Sc-Ni-Cu compound Sc₂Ni₃Cu₃ (space group R32)
functional: PBEsol+DMFT
electronic heat capacity coefficient γ: 14.616 mJ/(mol K²)

Ru-Co-Pt-Ag compound Ru₂CoPt₄Ag (space group P4/mmm)
functional: PBEsol+DMFT
electronic heat capacity coefficient γ: 81.52 mJ/(mol K²)

calcium gallium silicide (Ca₅GaSi₂) (space group I4/mcm)
functional: r2SCAN
energy above hull: 21 meV/atom
cohesive energy: 3.34 eV/atom
states at Fermi level: 0.40 per eV per atom
unenhanced Sommerfeld coefficient: 7.60 mJ/(mol K²)
density: 2.44 g/cm³

lanthanum gallium bismuth nitride (La₄GaBiN) (space group Cmcm)
functional: r2SCAN+rVV10
energy above hull: 70 meV/atom
cohesive energy: 4.91 eV/atom
states at Fermi level: 0.70 per eV per atom
unenhanced Sommerfeld coefficient: 11.55 mJ/(mol K²)
density: 6.85 g/cm³
formation energy with spin-orbit coupling: -1.009 eV/atom

amorphous 30.5Ga₂O₃-25.8Ta₂O₅-43.8HfO₂ (mol%)
functional: r2SCAN+rVV10
remark: a learned potential made the glass
vibrational entropy at 300 K: 2.42 k_B per atom
zero-point energy: 70.5 meV/atom

amorphous Ta60Si20N20
functional: r2SCAN
remark: a learned potential made the glass; some cells are partly ordered
vibrational entropy at 300 K: 3.46 k_B per atom
zero-point energy: 46.4 meV/atom

CdBiSb (space group P1)
functional: r2SCAN+rVV10
energy above hull: 116 meV/atom
cohesive energy: 2.16 eV/atom
states at Fermi level: 0.37 per eV per atom
unenhanced Sommerfeld coefficient: 2.64 mJ/(mol K²)
density: 8.49 g/cm³
formation energy with spin-orbit coupling: 0.073 eV/atom

Ti-Ni-Bi compound Ti₃NiBi (space group P2₁/m)
functional: r2SCAN
energy above hull: 69 meV/atom
cohesive energy: 4.45 eV/atom
states at Fermi level: 0.56 per eV per atom
unenhanced Sommerfeld coefficient: 6.65 mJ/(mol K²)
density: 7.60 g/cm³
formation energy with spin-orbit coupling: -0.236 eV/atom

K3Ac2CdO6 (space group C2/m)
functional: r2SCAN
energy above hull: 86 meV/atom
cohesive energy: 4.48 eV/atom
states at Fermi level: 0.37 per eV per atom
unenhanced Sommerfeld coefficient: 10.6 mJ/(mol K²)
density: 5.85 g/cm³
formation energy with spin-orbit coupling: -2.181 eV/atom

calcium tellurite (CaTeO3) (space group P2₁)
functional: r2SCAN, harmonic
ratio of the lowest phonon gap's upper edge to its lower (1 if there is no gap) by r2SCAN: 1.5
zero-point energy by r2SCAN: 59.5 meV per atom
vibrational entropy at 298 K by r2SCAN: 122.5 J/(mol K)

Mg-Ir compound Mg₃Ir (space group P6₃cm)
functional: r2SCAN
energy above hull: 0.0 meV/atom
cohesive energy: 3.41 eV/atom
states at Fermi level: 0.34 per eV per atom
unenhanced Sommerfeld coefficient: 3.24 mJ/(mol K²)
density: 6.02 g/cm³
formation energy with spin-orbit coupling: -0.334 eV/atom

yttrium molybdenum germanide (Y₂Mo₃Ge₄) (space group P2₁/c)
functional: r2SCAN
energy above hull: 12 meV/atom
cohesive energy: 5.07 eV/atom
states at Fermi level: 0.35 per eV per atom
unenhanced Sommerfeld coefficient: 7.47 mJ/(mol K²)
density: 7.88 g/cm³

Y-Au-Sn compound Y₅Au₂Sn (space group I4/mcm)
functional: r2SCAN
energy above hull: 27 meV/atom
cohesive energy: 4.61 eV/atom
states at Fermi level: 0.99 per eV per atom
unenhanced Sommerfeld coefficient: 18.72 mJ/(mol K²)
density: 7.45 g/cm³
formation energy with spin-orbit coupling: -0.805 eV/atom

yttrium scandium zinc nitride (Y₂ScZnN) (space group P4/mmm)
functional: r2SCAN
energy above hull: 63 meV/atom
cohesive energy: 4.68 eV/atom
states at Fermi level: 0.75 per eV per atom
unenhanced Sommerfeld coefficient: 8.85 mJ/(mol K²)
density: 5.00 g/cm³

Nb₂Hf₄C₃P₃ (space group C2/c)
functional: r2SCAN
energy above hull: 16 meV/atom
cohesive energy: 7.08 eV/atom
states at Fermi level: 0.26 per eV per atom
unenhanced Sommerfeld coefficient: 7.4 mJ/(mol K²)
density: 9.77 g/cm³
formation energy with spin-orbit coupling: -1.136 eV/atom

Ru-Rh-Pd compound RuRh₆Pd (space group P4/mmm)
functional: r2SCAN
energy above hull: 34 meV/atom
cohesive energy: 5.35 eV/atom
states at Fermi level: 1.12 per eV per atom
unenhanced Sommerfeld coefficient: 21.12 mJ/(mol K²)
density: 12.39 g/cm³